{"compound": "monoclinic MnTaF₈", "space_group": "C2", "method": "r2SCAN+U+rVV10", "cell volume V (Z = 2) [Å³]": 256.4, "volume per atom [Å³]": 12.82}
{"compound": "WNi4", "space_group": "I4/m", "method": "PET-OMat-S (machine-learned potential)", "unit-cell volume [Å³]": 116.7, "number of atoms in the cell": 10, "volume per atom [Å³]": 11.67}
{"compound": "monoclinic La₄BiAsPTe", "space_group": "P2/m", "method": "r2SCAN", "unit cell volume [Å³]": 255.9, "number of atoms in the cell": 8}
{"compound": "rhombohedral La₂SbTe", "space_group": "R3̄m", "method": "LDA", "cell volume (hexagonal axes) [Å³]": 388.8, "number of formula units Z": 3}
{"compound": "orthorhombic Sc₃InN₄", "space_group": "Fmmm", "method": "MACE-MPA-0 (machine-learned potential)", "conventional cell volume [Å³]": 753.8, "number of formula units Z": 8, "volume per atom [Å³]": 11.78}
{"compound": "hexagonal tungsten phosphide", "space_group": "P6̄m2", "method": "PBE", "unit cell volume [Å³]": 29.18, "number of formula units Z": 1}
{"compound": "cubic Ir₃GaC", "space_group": "Pm3̄m", "method": "HSEsol+SOC", "conventional cell volume (Z = 1) [Å³]": 65.20}
{"compound": "Si4GeC3", "space_group": "P-43m", "method": "PBEsol", "unit cell volume [Å³]": 101.5, "number of formula units Z": 1, "volume per atom [Å³]": 12.68}
{"compound": "Ba6HfO8", "space_group": "Fm-3m", "method": "r2SCAN", "conventional cell volume [Å³]": 1246, "number of formula units Z": 4}
{"compound": "wurtzite MgO", "space_group": "P63mc", "method": "TPSS", "cell volume [Å³]": 47.91, "number of atoms in the cell": 4}
{"compound": "monoclinic Ga₂GeSiO₇", "space_group": "Cm", "method": "MACE-MPA-0 (machine-learned potential)", "conventional cell volume [Å³]": 250.2, "number of atoms in the cell": 22, "volume per atom [Å³]": 11.37}
{"compound": "HgSTe4", "space_group": "Pmmn", "method": "PBEsol", "unit cell volume (Z = 2) [Å³]": 356.1}